Simulation summary

r2SCAN+U gives CoZrF6 in Amm2 a unit cell volume of 263.8 Å³ and a number of atoms in the cell of 16. PBEsol gives Ba6HfO8 in Fm-3m a unit cell volume of 1212 Å³ and a number of atoms in the cell of 60. r²SCAN predicts that IrSi2 in Fm-3m, no. 225 has a unit cell volume (Z = 4) of 182.9 Å³. r²SCAN predicts that Ga2Ti3O8 in P-3m1, no. 164 has a unit cell volume (Z = 2) of 342.7 Å³.